We ran r2SCAN on AlCa3P3 in Cmce, #64 and found that its energy above hull is 23 meV/atom, its cohesive energy is 4.11 eV/atom and its density is 2.44 g/cm³.